DFT-r2SCAN gives Tb2Al3Si2 (C2/m, #12) an elastic constant (C44) of 92.8 GPa, an elastic constant (C55) of 70.3 GPa, an elastic constant (C66) of 70.6 GPa, an elastic constant (C15) of 4.7 GPa, an elastic constant (C25) of 2.9 GPa and an elastic constant (C35) of 3.4 GPa.

DFT-r2SCAN predicts that marcasite-type ruthenium diarsenide (remark: without LO-TO splitting) has a highest zone-center phonon frequency of 303 cm-1.